Computed values

HSE06 on a learned potential's paths gives Li vacancy diffusion in monoclinic Li2SnSe3 (Cc) (ion charge: 1, path: the easiest) a migration energy of 0.44 eV.